## amorphous As27Te73
hybrid DFT (HSE06) results
remark: a learned potential made the glass
computed gap without tail states: 1.202 eV